DFT results

r2SCAN with HSE06 band edges gives N on O's site in SrCrO4 (I41/a) (in the growth that favours it most) (remark: further charges may be stable) a formation energy in the +3 charge state with the Fermi level at the valence band maximum of -1.14 eV, a formation energy in the +2 charge state with the Fermi level at the valence band maximum of 0.55 eV, a formation energy in the +1 charge state with the Fermi level at the valence band maximum of 1.88 eV, a formation energy in the 0 charge state with the Fermi level at the valence band maximum of 4.00 eV and a formation energy in the -1 charge state with the Fermi level at the valence band maximum of 6.18 eV. r2SCAN with HSE06 band edges gives Cu on Si's site in La3CuSiS7 (P63) (in the growth that favours it most) a formation energy in the 0 charge state with the Fermi level at the valence band maximum of 1.55 eV, a formation energy in the -2 charge state with the Fermi level at the valence band maximum of 3.45 eV and a formation energy in the -3 charge state with the Fermi level at the valence band maximum of 5.12 eV. r2SCAN+rVV10 with HSE06 band edges gives a Sn vacancy defect (Vac_{Sn}) in monoclinic BaSrSn2Se4 (#10) (1f site at (0, 0.5, 0.5), at the chemical potential limit giving the lowest defect formation energy) (remark: further charges may be stable; By its imaginary polar vibration the perfect crystal would distort at 0 K, and these numbers are for the undistorted form) a formation energy in the -1 charge state with the Fermi level at the valence band maximum of 1.45 eV and a formation energy in the -2 charge state with the Fermi level at the valence band maximum of 1.57 eV. r2SCAN with HSE06 band edges gives O on the N site (O_{N}) in γ-Sn3N4 (reservoirs: phases into which the host would decompose) (remark: Its formation energy is below zero at every Fermi level, so either the crystal takes up this defect in bulk, or a competing phase that would limit it isn't listed) a formation energy in the +1 charge state with the Fermi level at the valence band maximum of -1.81 eV and a formation energy in the 0 charge state with the Fermi level at the valence band maximum of -0.18 eV. r2SCAN+rVV10 with HSE06 band edges gives Br vacancy in CuAlBr4 (P-42c) (in equilibrium with the phases into which the crystal would decompose) (remark: further charges may be stable) a formation energy in the +1 charge state with the Fermi level at the valence band maximum of 0.63 eV, a formation energy in the 0 charge state with the Fermi level at the valence band maximum of 2.54 eV and a formation energy in the -1 charge state with the Fermi level at the valence band maximum of 4.36 eV. r2SCAN with HSE06 band edges predicts that C on the Al site (C_{Al}) in tetragonal FeAl3 (#136) (4c position, (x, y, z) = (0, 0.5, 0), growth chemical potentials minimizing the defect's E_form) has a formation energy in the +1 charge state with the Fermi level at the valence band maximum of 2.75 eV, a formation energy in the 0 charge state with the Fermi level at the valence band maximum of 3.40 eV and a formation energy in the -1 charge state with the Fermi level at the valence band maximum of 4.36 eV. r2SCAN with HSE06 band edges predicts that F on the O site (F_{O}) in monoclinic Sr2Bi2O5 (#11) (4f site at (0.19, 0.51, 0.93), at the chemical potential limit giving the lowest defect formation energy) has a formation energy in the +1 charge state with the Fermi level at the valence band maximum of -1.22 eV, a formation energy in the 0 charge state with the Fermi level at the valence band maximum of 1.44 eV and a formation energy in the -1 charge state with the Fermi level at the valence band maximum of 4.24 eV. r2SCAN with HSE06 band edges gives interstitial H in Ba3Sr4O7 (Immm) (in the growth that favours it most) (remark: further charges may be stable) a formation energy in the +1 charge state with the Fermi level at the valence band maximum of -1.18 eV and a formation energy in the -1 charge state with the Fermi level at the valence band maximum of 4.44 eV. r2SCAN with HSE06 band edges gives Zr on Sm's site in Pb2SmAl3O8 (Pn-3m) (in the growth that favours it most) (remark: further charges may be stable; The perfect crystal gains by a distortion that a defect or a carrier set off in another calculation, so it is probably unstable at 0 K, and these numbers are for the undistorted form) a formation energy in the +1 charge state with the Fermi level at the valence band maximum of -1.94 eV, a formation energy in the 0 charge state with the Fermi level at the valence band maximum of 1.52 eV and a formation energy in the -1 charge state with the Fermi level at the valence band maximum of 5.80 eV. r2SCAN with HSE06 band edges gives N on S's site in ZnP2S6 (C2/c) (site 8f at 0.15 0.44 0.58, in the growth that favours it most) (remark: further charges may be stable) a formation energy in the 0 charge state with the Fermi level at the valence band maximum of 1.84 eV and a formation energy in the -1 charge state with the Fermi level at the valence band maximum of 2.64 eV. r2SCAN with HSE06 band edges predicts that interstitial H (H_{i}) in cubic Sc4C3 (#220) (at the allowed chemical potentials that minimize its formation energy) has a formation energy in the +1 charge state with the Fermi level at the valence band maximum of 1.28 eV and a formation energy in the -1 charge state with the Fermi level at the valence band maximum of 1.97 eV. r2SCAN with HSE06 band edges predicts that interstitial H in RbZn2(HPO4)(PO4) (P-1) (in the growth that favours it most) has a formation energy in the +1 charge state with the Fermi level at the valence band maximum of -1.76 eV. r2SCAN with HSE06 band edges predicts that O on the F site (O_{F}) in monoclinic Ba2Mg3F10 (#12) (most favourable growth environment for this defect, position 4i, (x, y, z) = (0.37, 0, 0.26)) has a formation energy in the 0 charge state with the Fermi level at the valence band maximum of 1.67 eV and a formation energy in the -1 charge state with the Fermi level at the valence band maximum of 6.06 eV. r2SCAN+rVV10 with HSE06 band edges gives N on S's site in DyPSe3S (P-1) (in the growth that favours it most) a formation energy in the +1 charge state with the Fermi level at the valence band maximum of 1.37 eV, a formation energy in the 0 charge state with the Fermi level at the valence band maximum of 1.75 eV and a formation energy in the -1 charge state with the Fermi level at the valence band maximum of 2.63 eV. r2SCAN with HSE06 band edges gives a Ga antisite on the Cd site (Ga_{Cd}) in wurtz-stannite AgCd2GaS4 (at the allowed chemical potentials that minimize its formation energy) (remark: further charges may be stable) a formation energy in the +1 charge state with the Fermi level at the valence band maximum of -1.06 eV, a formation energy in the 0 charge state with the Fermi level at the valence band maximum of 1.13 eV and a formation energy in the -1 charge state with the Fermi level at the valence band maximum of 3.73 eV. r2SCAN with HSE06 band edges gives the Hf self-interstitial (Hf_{i}) in antipolar orthorhombic HfO2 (at the allowed chemical potentials that minimize its formation energy) (remark: further charges may be stable) a formation energy in the +5 charge state with the Fermi level at the valence band maximum of -9.66 eV, a formation energy in the +4 charge state with the Fermi level at the valence band maximum of -9.27 eV, a formation energy in the +3 charge state with the Fermi level at the valence band maximum of -5.64 eV, a formation energy in the +2 charge state with the Fermi level at the valence band maximum of -1.52 eV, a formation energy in the +1 charge state with the Fermi level at the valence band maximum of 2.45 eV and a formation energy in the 0 charge state with the Fermi level at the valence band maximum of 6.82 eV. r2SCAN+rVV10 with HSE06 band edges predicts that Si on the P site (Si_{P}) in hexagonal SrIn2P2 (#194) (at the allowed chemical potentials that minimize its formation energy) has a formation energy in the 0 charge state with the Fermi level at the valence band maximum of 0.88 eV and a formation energy in the -1 charge state with the Fermi level at the valence band maximum of 0.89 eV. r2SCAN with HSE06 band edges gives the Ge self-interstitial (Ge_{i}) in high-temperature BaGeO3 (at the allowed chemical potentials that minimize its formation energy) a formation energy in the +4 charge state with the Fermi level at the valence band maximum of -7.69 eV, a formation energy in the +3 charge state with the Fermi level at the valence band maximum of -5.39 eV, a formation energy in the +2 charge state with the Fermi level at the valence band maximum of -4.00 eV, a formation energy in the 0 charge state with the Fermi level at the valence band maximum of 4.51 eV and a formation energy in the -1 charge state with the Fermi level at the valence band maximum of 8.48 eV. r2SCAN with HSE06 band edges gives F on the Se site (F_{Se}) in orthorhombic Na2PtSe2 (#36) (Wyckoff 4a (0, 0.05, 0.26), at the chemical potential limit that most favors the defect) a formation energy in the +1 charge state with the Fermi level at the valence band maximum of 1.81 eV, a formation energy in the 0 charge state with the Fermi level at the valence band maximum of 2.52 eV, a formation energy in the -1 charge state with the Fermi level at the valence band maximum of 3.30 eV and a formation energy in the -2 charge state with the Fermi level at the valence band maximum of 5.48 eV. r2SCAN+rVV10 with HSE06 band edges predicts that a Li vacancy defect (Vac_{Li}) in monoclinic LiTlHPO3 (#5) (reservoirs: phases into which the host would decompose) (remark: further charges may be stable) has a formation energy in the 0 charge state with the Fermi level at the valence band maximum of 2.09 eV, a formation energy in the -1 charge state with the Fermi level at the valence band maximum of 3.53 eV and a formation energy in the -2 charge state with the Fermi level at the valence band maximum of 8.42 eV. r2SCAN with HSE06 band edges predicts that N on O's site in RbTiO(PO4) (Pna21) (site 4a at 0.11 0.81 0.53, in the growth that favours it most) has a formation energy in the +3 charge state with the Fermi level at the valence band maximum of -2.44 eV, a formation energy in the +2 charge state with the Fermi level at the valence band maximum of -1.85 eV, a formation energy in the 0 charge state with the Fermi level at the valence band maximum of 2.29 eV and a formation energy in the -1 charge state with the Fermi level at the valence band maximum of 4.64 eV. r2SCAN with HSE06 band edges gives an As antisite on the Ga site (As_{Ga}) in cubic GaAs (at the allowed chemical potentials that minimize its formation energy) a formation energy in the +2 charge state with the Fermi level at the valence band maximum of 0.53 eV, a formation energy in the +1 charge state with the Fermi level at the valence band maximum of 0.83 eV, a formation energy in the 0 charge state with the Fermi level at the valence band maximum of 1.56 eV, a formation energy in the -1 charge state with the Fermi level at the valence band maximum of 3.21 eV and a formation energy in the -2 charge state with the Fermi level at the valence band maximum of 5.17 eV. r2SCAN with HSE06 band edges predicts that Al on the Be site (Al_{Be}) in tetragonal Be2TeSe (#122) (at the allowed chemical potentials that minimize its formation energy) has a formation energy in the +1 charge state with the Fermi level at the valence band maximum of -0.88 eV and a formation energy in the -1 charge state with the Fermi level at the valence band maximum of 4.67 eV. r2SCAN+rVV10 with HSE06 band edges gives Sb on the Sn site (Sb_{Sn}) in orthorhombic Ca5Sn2As6 (#55) (at the allowed chemical potentials that minimize its formation energy) a formation energy in the +1 charge state with the Fermi level at the valence band maximum of 0.36 eV, a formation energy in the 0 charge state with the Fermi level at the valence band maximum of 0.86 eV and a formation energy in the -1 charge state with the Fermi level at the valence band maximum of 1.59 eV. r2SCAN with HSE06 band edges predicts that an O vacancy defect (Vac_{O}) in cubic In3GaO6 (#206) (at the allowed chemical potentials that minimize its formation energy) (remark: further charges may be stable) has a formation energy in the +2 charge state with the Fermi level at the valence band maximum of -3.94 eV, a formation energy in the +1 charge state with the Fermi level at the valence band maximum of -1.52 eV and a formation energy in the 0 charge state with the Fermi level at the valence band maximum of 1.03 eV. r2SCAN with HSE06 band edges predicts that F on the S site (F_{S}) in cubic Cd3ZnS4 (#215) (at the allowed chemical potentials that minimize its formation energy) has a formation energy in the +1 charge state with the Fermi level at the valence band maximum of -0.88 eV and a formation energy in the -1 charge state with the Fermi level at the valence band maximum of 3.36 eV. r2SCAN with HSE06 band edges gives Mg on In's site in Cu2In2Se3S (C2) (in the growth that favours it most) a formation energy in the 0 charge state with the Fermi level at the valence band maximum of 0.93 eV and a formation energy in the -1 charge state with the Fermi level at the valence band maximum of 0.96 eV. r2SCAN with HSE06 band edges gives interstitial Li in Li3DySb2 (P-3m1) (in the growth that favours it most) a formation energy in the +1 charge state with the Fermi level at the valence band maximum of 0.62 eV and a formation energy in the 0 charge state with the Fermi level at the valence band maximum of 0.74 eV. r2SCAN+rVV10 with HSE06 band edges gives Se on the P site (Se_{P}) in monoclinic Sr5P8 (#12) (most favourable growth environment for this defect, position 4i, (x, y, z) = (0.29, 0, 0.74)) a formation energy in the +1 charge state with the Fermi level at the valence band maximum of 0.21 eV and a formation energy in the -1 charge state with the Fermi level at the valence band maximum of 2.57 eV. r2SCAN with HSE06 band edges gives O on Se's site in zinc-blende ZnSe (F-43m) (in the growth that favours it most) a formation energy in the 0 charge state with the Fermi level at the valence band maximum of 1.03 eV and a formation energy in the -1 charge state with the Fermi level at the valence band maximum of 3.67 eV. r2SCAN+rVV10 with HSE06 band edges gives a Ge vacancy defect (Vac_{Ge}) in orthorhombic RbGe3As3 (#62) (4c position, (x, y, z) = (0.41, 0.25, 0.74), growth chemical potentials minimizing the defect's E_form) (remark: further charges may be stable) a formation energy in the +1 charge state with the Fermi level at the valence band maximum of 1.49 eV, a formation energy in the 0 charge state with the Fermi level at the valence band maximum of 1.65 eV, a formation energy in the -1 charge state with the Fermi level at the valence band maximum of 2.28 eV and a formation energy in the -2 charge state with the Fermi level at the valence band maximum of 3.05 eV. r2SCAN with HSE06 band edges predicts that a Cu antisite on the Al site (Cu_{Al}) in chalcopyrite CuAlSe2 (at the allowed chemical potentials that minimize its formation energy) (remark: further charges may be stable) has a formation energy in the -2 charge state with the Fermi level at the valence band maximum of 2.60 eV.